| Compound | Symmetry | System | Theory | Remark | Result |
|---|---|---|---|---|---|
| CuScTe2 | No. 12 | n-type carriers | r²SCAN+SOC | The undoped crystal's own electrons and holes change the coefficient by 10 μV/K or more up to 10¹⁹ per cm³ at 300 K, up to 10²⁰ at 600 K and up to 10²⁰ at 900 K, and the second set's often at heavier doping and lower temperature too. Those values, of which some even have their sign reversed, hang on the gap, and on giving electrons and holes the same relaxation time. r2SCAN usually makes a gap too narrow. HSE06 gives these bands a gap of 0.48 eV | Seebeck coefficient at 900 K (doping 1e+18 per cm³) 48 μV/K; Seebeck coefficient at 900 K (doping 1e+19 per cm³) 30 μV/K; Seebeck coefficient at 900 K (doping 1e+20 per cm³) -133 μV/K; Seebeck coefficient at 900 K (doping 1e+21 per cm³) -154 μV/K |
| TaPtAl | No. 216 | hole carriers | r²SCAN+SOC | The undoped crystal's own electrons and holes change the coefficient by 10 μV/K or more up to 10¹⁸ per cm³ at 600 K and up to 10¹⁹ at 900 K, and the second set's often at heavier doping and lower temperature too. Those values hang on the gap, and on giving electrons and holes the same relaxation time. HSE06 gives these bands a gap of 1.12 eV | Seebeck coefficient at 900 K (doping 1e+18 per cm³) 65 μV/K; Seebeck coefficient at 900 K (doping 1e+19 per cm³) 457 μV/K; Seebeck coefficient at 900 K (doping 1e+20 per cm³) 312 μV/K; Seebeck coefficient at 900 K (doping 1e+21 per cm³) 136 μV/K |
| LaPdScSe3 | P21/m | electrons | HSE06+SOC | - | Seebeck coefficient at 900 K (doping 1e+18 per cm³) -74 μV/K; Seebeck coefficient at 900 K (doping 1e+19 per cm³) -123 μV/K; Seebeck coefficient at 900 K (doping 1e+20 per cm³) -165 μV/K |
| AgCd2GaO4 | I-42m | electrons | HSE06+SOC | - | Seebeck coefficient at 900 K (doping 1e+18 per cm³) -439 μV/K; Seebeck coefficient at 900 K (doping 1e+19 per cm³) -253 μV/K; Seebeck coefficient at 900 K (doping 1e+20 per cm³) -96 μV/K |
| ZrSnO4 | No. 88 | hole carriers | HSE06+SOC | - | Seebeck coefficient at 900 K (doping 1e+18 per cm³) 906 μV/K; Seebeck coefficient at 900 K (doping 1e+19 per cm³) 708 μV/K; Seebeck coefficient at 900 K (doping 1e+20 per cm³) 510 μV/K; Seebeck coefficient at 900 K (doping 1e+21 per cm³) 315 μV/K |
| CuCd2GaSe4 | No. 121 | hole carriers | r²SCAN+SOC | The undoped crystal's own electrons and holes change the coefficient by 10 μV/K or more up to 10¹⁸ per cm³ at 600 K and up to 10¹⁹ at 900 K, and the second set's often at heavier doping and lower temperature too. Those values, of which some even have their sign reversed, hang on the gap, and on giving electrons and holes the same relaxation time. r2SCAN usually makes a gap too narrow. HSE06 gives these bands a gap of 1.29 eV | Seebeck coefficient at 900 K (doping 1e+18 per cm³) -200 μV/K; Seebeck coefficient at 900 K (doping 1e+19 per cm³) 405 μV/K; Seebeck coefficient at 900 K (doping 1e+20 per cm³) 358 μV/K; Seebeck coefficient at 900 K (doping 1e+21 per cm³) 179 μV/K |
| zinc-blende CdTe | F-43m | electrons | r²SCAN+SOC | - | Seebeck coefficient at 900 K (doping 1e+18 per cm³) -341 μV/K; Seebeck coefficient at 900 K (doping 1e+19 per cm³) -164 μV/K |
| Na3BiO(OH)4·2H2O | No. 2 | hole carriers | HSE06+SOC | The holes are so heavy that they may hop rather than move in bands, which the calculation assumes | Seebeck coefficient at 900 K (doping 1e+18 per cm³) 835 μV/K; Seebeck coefficient at 900 K (doping 1e+19 per cm³) 636 μV/K; Seebeck coefficient at 900 K (doping 1e+20 per cm³) 438 μV/K; Seebeck coefficient at 900 K (doping 1e+21 per cm³) 239 μV/K |
| La2ZnSnS5 | No. 36 | n-type carriers | HSE06+SOC | - | Seebeck coefficient at 900 K (doping 1e+18 per cm³) -588 μV/K; Seebeck coefficient at 900 K (doping 1e+19 per cm³) -421 μV/K; Seebeck coefficient at 900 K (doping 1e+20 per cm³) -227 μV/K; Seebeck coefficient at 900 K (doping 1e+21 per cm³) -61 μV/K |
| hexagonal WO3 | No. 193 | n-type carriers | r²SCAN+SOC | - | Seebeck coefficient at 900 K (doping 1e+18 per cm³) -617 μV/K; Seebeck coefficient at 900 K (doping 1e+19 per cm³) -421 μV/K; Seebeck coefficient at 900 K (doping 1e+20 per cm³) -242 μV/K; Seebeck coefficient at 900 K (doping 1e+21 per cm³) -88 μV/K |
| InNb3O9 | No. 4 | n-type carriers | HSE06+SOC | - | Seebeck coefficient at 900 K (doping 1e+18 per cm³) -676 μV/K; Seebeck coefficient at 900 K (doping 1e+19 per cm³) -479 μV/K; Seebeck coefficient at 900 K (doping 1e+20 per cm³) -285 μV/K; Seebeck coefficient at 900 K (doping 1e+21 per cm³) -120 μV/K |
| ZnAl2B28 | No. 1 | n-type carriers | r²SCAN+SOC | The undoped crystal's own electrons and holes change the coefficient by 10 μV/K or more up to 10¹⁹ per cm³ at 900 K, and the second set's often at heavier doping and lower temperature too. Those values hang on the gap, and on giving electrons and holes the same relaxation time. r2SCAN usually makes a gap too narrow. HSE06 gives these bands a gap of 1.27 eV | Seebeck coefficient at 900 K (doping 1e+18 per cm³) -174 μV/K; Seebeck coefficient at 900 K (doping 1e+19 per cm³) -448 μV/K; Seebeck coefficient at 900 K (doping 1e+20 per cm³) -288 μV/K; Seebeck coefficient at 900 K (doping 1e+21 per cm³) -90 μV/K |
| SrSF | No. 64 | n-type carriers | r²SCAN+SOC | - | Seebeck coefficient at 900 K (doping 1e+18 per cm³) -804 μV/K; Seebeck coefficient at 900 K (doping 1e+19 per cm³) -606 μV/K; Seebeck coefficient at 900 K (doping 1e+20 per cm³) -407 μV/K; Seebeck coefficient at 900 K (doping 1e+21 per cm³) -203 μV/K |
| AgSbF6 | No. 206 | hole carriers | HSE06+SOC | The holes are so heavy that they may hop rather than move in bands, which the calculation assumes | Seebeck coefficient at 900 K (doping 1e+18 per cm³) 854 μV/K; Seebeck coefficient at 900 K (doping 1e+19 per cm³) 655 μV/K; Seebeck coefficient at 900 K (doping 1e+20 per cm³) 457 μV/K; Seebeck coefficient at 900 K (doping 1e+21 per cm³) 257 μV/K |
| C16H6O8Pb2 | C2/m | holes | HSE06+SOC | - | Seebeck coefficient at 900 K (doping 1e+18 per cm³) 682 μV/K; Seebeck coefficient at 900 K (doping 1e+19 per cm³) 484 μV/K; Seebeck coefficient at 900 K (doping 1e+20 per cm³) 285 μV/K; Seebeck coefficient at 900 K (doping 1e+21 per cm³) 85 μV/K |
| TeO3 | No. 62 | n-type carriers | HSE06+SOC | - | Seebeck coefficient at 900 K (doping 1e+18 per cm³) -575 μV/K; Seebeck coefficient at 900 K (doping 1e+19 per cm³) -378 μV/K; Seebeck coefficient at 900 K (doping 1e+20 per cm³) -191 μV/K; Seebeck coefficient at 900 K (doping 1e+21 per cm³) -64 μV/K |
| In2SeS2 | No. 109 | n-type carriers | HSE06+SOC | - | Seebeck coefficient at 900 K (doping 1e+18 per cm³) -475 μV/K; Seebeck coefficient at 900 K (doping 1e+19 per cm³) -281 μV/K; Seebeck coefficient at 900 K (doping 1e+20 per cm³) -114 μV/K |
| AgAlTeSe | No. 9 | n-type carriers | HSE06+SOC | - | Seebeck coefficient at 900 K (doping 1e+18 per cm³) -401 μV/K; Seebeck coefficient at 900 K (doping 1e+19 per cm³) -212 μV/K; Seebeck coefficient at 900 K (doping 1e+20 per cm³) -78 μV/K |
| Sr2Mg3H10 | No. 12 | n-type carriers | HSE06+SOC | - | Seebeck coefficient at 900 K (doping 1e+18 per cm³) -639 μV/K; Seebeck coefficient at 900 K (doping 1e+19 per cm³) -441 μV/K; Seebeck coefficient at 900 K (doping 1e+20 per cm³) -247 μV/K; Seebeck coefficient at 900 K (doping 1e+21 per cm³) -85 μV/K |
| MoO3 | Cmcm | holes | HSE06+SOC | - | Seebeck coefficient at 900 K (doping 1e+18 per cm³) 818 μV/K; Seebeck coefficient at 900 K (doping 1e+19 per cm³) 619 μV/K; Seebeck coefficient at 900 K (doping 1e+20 per cm³) 421 μV/K; Seebeck coefficient at 900 K (doping 1e+21 per cm³) 223 μV/K |
| BPS4 | No. 23 | n-type carriers | HSE06+SOC | - | Seebeck coefficient at 900 K (doping 1e+18 per cm³) -694 μV/K; Seebeck coefficient at 900 K (doping 1e+19 per cm³) -496 μV/K; Seebeck coefficient at 900 K (doping 1e+20 per cm³) -300 μV/K; Seebeck coefficient at 900 K (doping 1e+21 per cm³) -127 μV/K |
| Hg2SO4 | No. 13 | n-type carriers | r²SCAN+SOC | - | Seebeck coefficient at 900 K (doping 1e+18 per cm³) -535 μV/K; Seebeck coefficient at 900 K (doping 1e+19 per cm³) -338 μV/K; Seebeck coefficient at 900 K (doping 1e+20 per cm³) -157 μV/K |
| CaTi4O9 | P4/n | electrons | r²SCAN+SOC | - | Seebeck coefficient at 900 K (doping 1e+18 per cm³) -720 μV/K; Seebeck coefficient at 900 K (doping 1e+19 per cm³) -522 μV/K; Seebeck coefficient at 900 K (doping 1e+20 per cm³) -324 μV/K; Seebeck coefficient at 900 K (doping 1e+21 per cm³) -128 μV/K |
| RhSbP | No. 14 | n-type carriers | HSE06+SOC | - | Seebeck coefficient at 900 K (doping 1e+18 per cm³) 61 μV/K; Seebeck coefficient at 900 K (doping 1e+19 per cm³) -444 μV/K; Seebeck coefficient at 900 K (doping 1e+20 per cm³) -353 μV/K; Seebeck coefficient at 900 K (doping 1e+21 per cm³) -176 μV/K |
| (NH4)2SrFe(CN)6 | P21/c | electrons | HSE06+SOC | The electrons are so heavy that they may hop rather than move in bands, which the calculation assumes | Seebeck coefficient at 900 K (doping 1e+18 per cm³) -786 μV/K; Seebeck coefficient at 900 K (doping 1e+19 per cm³) -588 μV/K; Seebeck coefficient at 900 K (doping 1e+20 per cm³) -389 μV/K; Seebeck coefficient at 900 K (doping 1e+21 per cm³) -191 μV/K |
| AlVO4 | No. 2 | n-type carriers | HSE06+SOC | The electrons are so heavy that they may hop rather than move in bands, which the calculation assumes | Seebeck coefficient at 900 K (doping 1e+18 per cm³) -878 μV/K; Seebeck coefficient at 900 K (doping 1e+19 per cm³) -679 μV/K; Seebeck coefficient at 900 K (doping 1e+20 per cm³) -481 μV/K; Seebeck coefficient at 900 K (doping 1e+21 per cm³) -282 μV/K |
| Y2TiSnO7 | No. 74 | hole carriers | HSE06+SOC | - | Seebeck coefficient at 900 K (doping 1e+18 per cm³) 812 μV/K; Seebeck coefficient at 900 K (doping 1e+19 per cm³) 614 μV/K; Seebeck coefficient at 900 K (doping 1e+20 per cm³) 417 μV/K; Seebeck coefficient at 900 K (doping 1e+21 per cm³) 230 μV/K |
| CuAu-type InGaAs2 | - | hole carriers | HSE06+SOC | - | Seebeck coefficient at 900 K (doping 1e+18 per cm³) 366 μV/K; Seebeck coefficient at 900 K (doping 1e+19 per cm³) 409 μV/K; Seebeck coefficient at 900 K (doping 1e+20 per cm³) 231 μV/K; Seebeck coefficient at 900 K (doping 1e+21 per cm³) 101 μV/K |
| Zn3BeS4 | No. 160 | n-type carriers | HSE06+SOC | - | Seebeck coefficient at 900 K (doping 1e+19 per cm³) -327 μV/K; Seebeck coefficient at 900 K (doping 1e+20 per cm³) -188 μV/K |
| Al2SbAs | No. 122 | n-type carriers | HSE06+SOC | - | Seebeck coefficient at 900 K (doping 1e+18 per cm³) -625 μV/K; Seebeck coefficient at 900 K (doping 1e+19 per cm³) -428 μV/K; Seebeck coefficient at 900 K (doping 1e+20 per cm³) -238 μV/K; Seebeck coefficient at 900 K (doping 1e+21 per cm³) -98 μV/K |
| TaNiB2 | No. 62 | n-type carriers | HSE06+SOC | - | Seebeck coefficient at 900 K (doping 1e+18 per cm³) 11 μV/K; Seebeck coefficient at 900 K (doping 1e+19 per cm³) 11 μV/K; Seebeck coefficient at 900 K (doping 1e+20 per cm³) 10 μV/K; Seebeck coefficient at 900 K (doping 1e+21 per cm³) 7 μV/K |
| Zn2PdO4 | No. 74 | n-type carriers | HSE06+SOC | - | Seebeck coefficient at 900 K (doping 1e+18 per cm³) -679 μV/K; Seebeck coefficient at 900 K (doping 1e+19 per cm³) -482 μV/K; Seebeck coefficient at 900 K (doping 1e+20 per cm³) -299 μV/K; Seebeck coefficient at 900 K (doping 1e+21 per cm³) -147 μV/K |